Simulation summary

Compound  Symmetry  System  Theory  Remark  Result  experiment
CdIn2GeBi4  I-42m  -  r²SCAN  -  formation energy 0.0 eV per atom  -
tetragonal Ga₂AuTi₂  P4/mbm, tetragonal  -  r²SCAN  -  interband ε2 (0.5 eV) 53; interband ε2 (0.75 eV) 33; interband ε2 (1 eV) 31; interband ε2 (1.25 eV) 24; interband ε2 (1.5 eV) 23; interband ε2 (2 eV) 23  -
monoclinic PtPdNd₂O₅  P2/m, monoclinic  -  an optimally tuned hybrid  4f levels left out  calculated band gap 2.8 eV  -
rhombohedral SnAg₇Te₆  R3, rhombohedral  -  r2SCAN+rVV10  -  band centre from the Fermi level (filled shells, Te 5s) -11.26 eV; electrons per atom (filled shells, Te 5p) 4.6; band centre from the Fermi level (filled shells, Te 5p) -2.67 eV  -
tetragonal Pt₃Fe₂Nb  P4/mmm, tetragonal  -  r²SCAN  -  electrons per atom (filled shells, Nb 4d) 4.2; band centre from the Fermi level (filled shells, Nb 4d) -2.71 eV; electrons per atom (filled shells, Fe 3d) 6.5; band centre from the Fermi level (filled shells, Fe 3d) -3.39 eV; electrons per atom (filled shells, Pt 5d) 9.0; band centre from the Fermi level (filled shells, Pt 5d) -3.97 eV  -
hexagonal TaCuS₂  P6₃/mmc, hexagonal  -  r²SCAN  -  mean Bader charge (Cu) 0.40 e; mean Bader charge (Ta) 1.63 e; mean Bader charge (S) -1.01 e  -
monoclinic Zr₄HfMgN₆  C2/m, monoclinic  (101) facet  r²SCAN  -  work function 2.1 eV  -
Na2Ba3Cr4F20  P21/c  -  HSE  -  calculated band gap 5.5 eV  -
Ga2Se2Te  I41md  -  PBEsol+SOC  without LO-TO splitting  highest zone-center phonon 282 cm⁻¹  -
monoclinic Al₃AsTe₃  Cm, monoclinic  T = 600 K  r2SCAN+rVV10  -  lattice thermal conductivity within one 100 nm grain (a) 1.8 W/(m K); lattice thermal conductivity within one 100 nm grain (b) 4.3 W/(m K); lattice thermal conductivity within one 100 nm grain (c) 2.0 W/(m K)  -
orthorhombic ScAgTe₂O₈  Cmmm, orthorhombic  -  r²SCAN  -  formation energy -1.4 eV per atom  -
hexagonal Ru₃Mo  P6₃/mmc, hexagonal  (0001) facet, top layer Ru3Mo, then Ru3Mo  r²SCAN  -  tensile surface stress averaged over directions 2.7 N/m  -
orthorhombic GaCu₂O₄  Imma, orthorhombic  -  r2SCAN+U+rVV10  -  largest atomic moment 0.99 μB; magnetisation 0.00 T; lead of parallel spins over the best other order -1 meV per magnetic atom  -
orthorhombic SnZrSe₃S  Pmn2₁, orthorhombic  -  HSE  -  calculated band gap 0.5 eV  -
monoclinic ZnK₂P₄O₁₂  Cc, monoclinic  -  r²SCAN  -  refractive indices for light polarised (along b) 1.557; refractive indices for light polarised (at θ = 72° from z and φ = 180° from x) 1.565; refractive indices for light polarised (at θ = 18° from z and φ = 0° from x) 1.567  -
tetragonal Ga₂PtLaSi  I4mm, tetragonal  -  r²SCAN  -  states at the Fermi level per eV per atom of its element (La 5d) 0.35; states at the Fermi level per eV per atom of its element (La 4f) 0.076; states at the Fermi level per eV per atom of its element (Pt 5d) 0.13; states at the Fermi level per eV per atom of its element (Ga 4s) 0.057; states at the Fermi level per eV per atom of its element (Ga 4p) 0.21; states at the Fermi level per eV per atom of its element (Si 3p) 0.20  -
orthorhombic tridymite (SiO₂)  C222₁, orthorhombic  under biaxial strain of +1% in the (100) plane  r²SCAN  -  calculated band gap 6.3 eV  unstrained SiO2 (amorphous): band gap 8.9 eV (approximate)
YNi2IrB  P4/mmm  -  r²SCAN  -  states at Fermi level with spin-orbit coupling 0.32 per eV per atom; cohesive energy with spin-orbit coupling 5.67 eV/atom  -
tetragonal Bi₂Ni₂ZrMg  I4̄2d, tetragonal  (101) facet, top layer a half-occupied layer of Ni, then MgBi  r²SCAN  -  outer atoms move out from slab middle (Ni) -0.34 Å  -
B2 AlPd  Pm3̄m, cubic  strained +1.12% in shear between [110] and [001]  r²SCAN  -  lowest optical phonon at the zone centre (negative if imaginary) 230.4 cm⁻¹  -
RbTlGeCl5Br  Imm2  -  PET-MAD-S 1.6 (machine-learned potential)  -  formation energy -1.3 eV per atom  -
orthorhombic Y₂SrS₄  Cmcm, orthorhombic  substitutional zirconium on the yttrium site  r2SCAN+rVV10 with HSE06 band edges  further charges may be stable  emission width at 300 K (hole capture at charge 0) 0.37 eV  -
triclinic TiHf₃O₈  P1̄, triclinic  oxygen self-interstitial  HSE  -  transition level above valence band (+2/+1) 0.99 eV; transition level below conduction band (+2/+1) 3.68 eV; transition level above valence band (+1/0) 1.11 eV; transition level below conduction band (+1/0) 3.55 eV; transition level above valence band (0/-2) 2.39 eV; transition level below conduction band (0/-2) 2.28 eV  -
cubic CoNaCs₂C₆N₆  Fm3̄m, cubic  under biaxial strain of +2.4% in the (001) plane  PBEsol+DMFT  -  largest lasting moment of a d shell in the paramagnet 0.047 μB; largest instantaneous moment of a d shell 1.255 μB  -